First-principles data

melt-quenched amorphous SiH (atomic ratio Si:H = 80:20, mass density 2.196 g cm⁻³) by r²SCAN with HSE06's shift (remark: a learned potential made the glass; this method failed a lab check: refractive index) → n (λ = 633 nm) 3.947
melt-quenched amorphous Sn0.68Ga0.21Hf0.11O1.895 by r²SCAN with HSE06's shift (remark: a learned potential made the glass) → n (λ = 633 nm) 2.032
melt-quenched amorphous Sn0.75Zn0.11Ge0.09In0.05O1.865 by r²SCAN with HSE06's shift (remark: a learned potential made the glass) → n (λ = 633 nm) 2.059
amorphous Si67N33 at 2.591 g/cm³ by r²SCAN with HSE06's shift (remark: a learned potential made the glass; this method failed a lab check: refractive index) → n (λ = 633 nm) 3.353
melt-quenched amorphous Zn0.4In0.28Hf0.18Ge0.14O1.46 by r²SCAN with HSE06's shift (remark: a learned potential made the glass) → n (λ = 633 nm) 2.019
melt-quenched amorphous In0.56Al0.39Si0.05O1.525 by r²SCAN with HSE06's shift (remark: a learned potential made the glass) → n (λ = 633 nm) 1.904
melt-quenched amorphous Zn0.38Sn0.32In0.3O1.47 by r²SCAN with HSE06's shift (remark: a learned potential made the glass) → n (λ = 633 nm) 2.103
melt-quenched amorphous In0.38Zn0.35Ga0.27O1.33 by r²SCAN with HSE06's shift (remark: a learned potential made the glass) → n (λ = 633 nm) 2.052